1. CaHfN2 (space group P4/nmm, No. 129): a calculation of effective masses (r2SCAN on HSE06's structure, without spin-orbit coupling) (remark: or more) m*e along the heaviest axis 50 m_0